Computed values

When NaCu3F6 [Cmmm] is calculated with r²SCAN+U, the ΔE_hull is 76 meV atom⁻¹, the D(EF) is 0.44 per eV per atom, the band value of the electronic specific heat coefficient is 10.5 mJ/(mol K²) and the calculated density is 4.42 g/cm³. When Y4ScS7 [Cm] is calculated with r2SCAN, the ΔE_hull is 9 meV atom⁻¹, the cohesive energy per atom is 5.79 eV atom⁻¹, the D(EF) is 0.12 per eV per atom, the band value of the electronic specific heat coefficient is 3.4 mJ/(mol K²) and the calculated density is 3.92 g/cm³. When K2LaPaS4 [P2/m] is calculated with r²SCAN+rVV10, the ΔE_hull is 53 meV atom⁻¹, the cohesive energy per atom is 5.10 eV atom⁻¹, the D(EF) is 0.35 per eV per atom, the band value of the electronic specific heat coefficient is 6.56 mJ/(mol K²), the calculated density is 4.37 g/cm³ and the heat of formation with spin-orbit effects included is -1.946 eV atom⁻¹. When Ta4NbMn [P4/mmm] is calculated with r2SCAN, the ΔE_hull is 46 meV atom⁻¹, the cohesive energy per atom is 6.92 eV atom⁻¹, the D(EF) is 0.82 per eV per atom, the band value of the electronic specific heat coefficient is 11.52 mJ/(mol K²), the calculated density is 14.42 g/cm³ and the heat of formation with spin-orbit effects included is -0.010 eV atom⁻¹. When La5Ag2Au5 [C2/m] is calculated with r2SCAN, the ΔE_hull is 66 meV atom⁻¹, the cohesive energy per atom is 4.24 eV atom⁻¹, the D(EF) is 0.64 per eV per atom, the band value of the electronic specific heat coefficient is 18.1 mJ/(mol K²), the calculated density is 9.98 g/cm³ and the heat of formation with spin-orbit effects included is -0.719 eV atom⁻¹. We ran r2SCAN on Zr2GeSi [P21/m] and found that its ΔE_hull is 0.0 meV atom⁻¹, its cohesive energy per atom is 5.91 eV atom⁻¹, its D(EF) is 0.20 per eV per atom, its band value of the electronic specific heat coefficient is 1.88 mJ/(mol K²) and its calculated density is 6.45 g/cm³. We ran r2SCAN on TiPtAl [P-62m] and found that its ΔE_hull is 21 meV atom⁻¹, its cohesive energy per atom is 5.62 eV atom⁻¹, its D(EF) is 0.36 per eV per atom, its band value of the electronic specific heat coefficient is 2.52 mJ/(mol K²), its calculated density is 9.41 g/cm³ and its heat of formation with spin-orbit effects included is -0.972 eV atom⁻¹. We ran r2SCAN on half-Heusler MgPdSb [F-43m] and found that its ΔE_hull is 0.0 meV atom⁻¹, its cohesive energy per atom is 3.45 eV atom⁻¹, its D(EF) is 0.40 per eV per atom, its band value of the electronic specific heat coefficient is 2.85 mJ/(mol K²), its calculated density is 6.72 g/cm³ and its heat of formation with spin-orbit effects included is -0.664 eV atom⁻¹. We ran r2SCAN on Pd2AgAs [Cmcm] and found that its ΔE_hull is 35 meV atom⁻¹, its cohesive energy per atom is 3.73 eV atom⁻¹, its D(EF) is 0.33 per eV per atom, its band value of the electronic specific heat coefficient is 3.12 mJ/(mol K²) and its calculated density is 10.07 g/cm³. We ran r2SCAN on Sc6MnPt5 [Immm] and found that its ΔE_hull is 26 meV atom⁻¹, its cohesive energy per atom is 5.77 eV atom⁻¹, its D(EF) is 0.54 per eV per atom, its band value of the electronic specific heat coefficient is 15.4 mJ/(mol K²), its calculated density is 9.98 g/cm³ and its heat of formation with spin-orbit effects included is -1.097 eV atom⁻¹. When Fe6CoRu [R-3m] is calculated with r2SCAN, the ΔE_hull is 34 meV atom⁻¹, the cohesive energy per atom is 4.91 eV atom⁻¹, the D(EF) is 0.48 per eV per atom, the band value of the electronic specific heat coefficient is 8.96 mJ/(mol K²) and the calculated density is 8.56 g/cm³. When Ca2Au4Al3Ge [P-4m2] is calculated with r2SCAN, the ΔE_hull is 61 meV atom⁻¹, the cohesive energy per atom is 3.87 eV atom⁻¹, the D(EF) is 0.36 per eV per atom, the band value of the electronic specific heat coefficient is 8.5 mJ/(mol K²), the calculated density is 8.41 g/cm³ and the heat of formation with spin-orbit effects included is -0.647 eV atom⁻¹. When MnIr3 [P6_3/mmc] is calculated with r2SCAN, the ΔE_hull is 54 meV atom⁻¹, the cohesive energy per atom is 6.35 eV atom⁻¹, the D(EF) is 0.95 per eV per atom, the band value of the electronic specific heat coefficient is 8.96 mJ/(mol K²), the calculated density is 18.88 g/cm³ and the heat of formation with spin-orbit effects included is -0.205 eV atom⁻¹. We ran r2SCAN on Mn2CoRh [Imm2] and found that its ΔE_hull is 78 meV atom⁻¹, its cohesive energy per atom is 4.39 eV atom⁻¹, its D(EF) is 0.56 per eV per atom, its band value of the electronic specific heat coefficient is 5.28 mJ/(mol K²) and its calculated density is 8.55 g/cm³. We ran r2SCAN on Sc2Pd2Ge3 [Cmcm] and found that its ΔE_hull is 64 meV atom⁻¹, its cohesive energy per atom is 4.75 eV atom⁻¹, its D(EF) is 0.51 per eV per atom, its band value of the electronic specific heat coefficient is 8.40 mJ/(mol K²) and its calculated density is 7.04 g/cm³. We ran r2SCAN on FeRh2Al8 [Immm] and found that its ΔE_hull is 43 meV atom⁻¹, its cohesive energy per atom is 4.57 eV atom⁻¹, its D(EF) is 0.17 per eV per atom, its band value of the electronic specific heat coefficient is 4.5 mJ/(mol K²) and its calculated density is 4.95 g/cm³. When MAX-phase Cr2GaN is calculated with r2SCAN, the ΔE_hull is 32 meV atom⁻¹, the cohesive energy per atom is 4.11 eV atom⁻¹, the D(EF) is 0.48 per eV per atom, the band value of the electronic specific heat coefficient is 4.52 mJ/(mol K²) and the calculated density is 6.70 g/cm³. Experiment gives it a density of 6.82 g/cm³ (hexagonal, calculated from lattice parameters). When NiRhIr4 [P4/mmm] is calculated with r2SCAN, the ΔE_hull is 30 meV atom⁻¹, the cohesive energy per atom is 6.42 eV atom⁻¹, the D(EF) is 0.96 per eV per atom, the band value of the electronic specific heat coefficient is 13.50 mJ/(mol K²), the calculated density is 19.02 g/cm³ and the heat of formation with spin-orbit effects included is -0.001 eV atom⁻¹. We ran r²SCAN+U on Cs2Pu2Cl7 [Cmmm] and found that its ΔE_hull is 17 meV atom⁻¹, its D(EF) is 0.76 per eV per atom, its band value of the electronic specific heat coefficient is 19.6 mJ/(mol K²), its calculated density is 4.41 g/cm³ and its DOS at EF with SOC is 0.84 per eV per atom. We ran r2SCAN on MoZn2Al [P4/mmm] and found that its ΔE_hull is 75 meV atom⁻¹, its cohesive energy per atom is 3.16 eV atom⁻¹, its D(EF) is 0.49 per eV per atom, its band value of the electronic specific heat coefficient is 4.60 mJ/(mol K²) and its calculated density is 7.39 g/cm³. When CaAuSi [P-6m2] is calculated with r2SCAN, the ΔE_hull is 30 meV atom⁻¹, the cohesive energy per atom is 4.11 eV atom⁻¹, the D(EF) is 0.39 per eV per atom, the band value of the electronic specific heat coefficient is 2.73 mJ/(mol K²), the calculated density is 6.72 g/cm³ and the heat of formation with spin-orbit effects included is -0.745 eV atom⁻¹. We ran r2SCAN on Zr7Ag [Fm-3m] and found that its ΔE_hull is 142 meV atom⁻¹, its cohesive energy per atom is 5.23 eV atom⁻¹, its D(EF) is 1.75 per eV per atom, its band value of the electronic specific heat coefficient is 32.96 mJ/(mol K²) and its calculated density is 6.92 g/cm³. When HfZr2N [Immm] is calculated with r2SCAN, the ΔE_hull is 31 meV atom⁻¹, the cohesive energy per atom is 6.65 eV atom⁻¹, the D(EF) is 0.45 per eV per atom, the band value of the electronic specific heat coefficient is 4.28 mJ/(mol K²), the calculated density is 8.59 g/cm³ and the heat of formation with spin-orbit effects included is -1.014 eV atom⁻¹. When Ba2NiAgN [P4/mmm] is calculated with r2SCAN, the ΔE_hull is 42 meV atom⁻¹, the cohesive energy per atom is 3.69 eV atom⁻¹, the D(EF) is 0.43 per eV per atom, the band value of the electronic specific heat coefficient is 5.05 mJ/(mol K²) and the calculated density is 6.31 g/cm³. When Ba3In2Si4 [C2/m] is calculated with r2SCAN, the ΔE_hull is 102 meV atom⁻¹, the cohesive energy per atom is 3.71 eV atom⁻¹, the D(EF) is 0.18 per eV per atom, the band value of the electronic specific heat coefficient is 3.87 mJ/(mol K²) and the calculated density is 4.94 g/cm³. We ran r2SCAN on TiNb4Al [P2_1/m] and found that its ΔE_hull is 84 meV atom⁻¹, its cohesive energy per atom is 5.77 eV atom⁻¹, its D(EF) is 1.00 per eV per atom, its band value of the electronic specific heat coefficient is 14.16 mJ/(mol K²) and its calculated density is 7.07 g/cm³. We ran r2SCAN on Ca5Pt2Au2 [Cmce] and found that its ΔE_hull is 18 meV atom⁻¹, its cohesive energy per atom is 4.05 eV atom⁻¹, its D(EF) is 0.47 per eV per atom, its band value of the electronic specific heat coefficient is 9.99 mJ/(mol K²), its calculated density is 7.24 g/cm³ and its heat of formation with spin-orbit effects included is -0.840 eV atom⁻¹. When antiperovskite Sc3InN is calculated with r2SCAN, the ΔE_hull is 0.0 meV atom⁻¹, the cohesive energy per atom is 5.13 eV atom⁻¹, the D(EF) is 0.47 per eV per atom, the band value of the electronic specific heat coefficient is 5.60 mJ/(mol K²) and the calculated density is 4.95 g/cm³. We ran r2SCAN on Zr2BiP [P6_3/mmc] and found that its ΔE_hull is 0.0 meV atom⁻¹, its cohesive energy per atom is 5.38 eV atom⁻¹, its D(EF) is 0.26 per eV per atom, its band value of the electronic specific heat coefficient is 2.44 mJ/(mol K²), its calculated density is 7.97 g/cm³ and its heat of formation with spin-orbit effects included is -1.110 eV atom⁻¹. We ran r2SCAN on Nd3Ni13B2 [P6/mmm] and found that its ΔE_hull is 3 meV atom⁻¹, its D(EF) is 0.52 per eV per atom, its band value of the electronic specific heat coefficient is 21.8 mJ/(mol K²), its calculated density is 8.64 g/cm³ and its net moment of the non-4f electrons is 0.00 μB per formula unit. Experimentally, it has a density of 8.41 g/cm³ (hexagonal). When Cs2Mn3ScF12 [R-3m] is calculated with r²SCAN+U, the ΔE_hull is 0.0 meV atom⁻¹, the D(EF) is 0.017 per eV per atom, the band value of the electronic specific heat coefficient is 0.7 mJ/(mol K²) and the calculated density is 3.80 g/cm³. When YAlGe [I4/mmm] is calculated with r2SCAN, the ΔE_hull is 29 meV atom⁻¹, the cohesive energy per atom is 4.56 eV atom⁻¹, the D(EF) is 0.41 per eV per atom, the band value of the electronic specific heat coefficient is 2.94 mJ/(mol K²) and the calculated density is 5.15 g/cm³.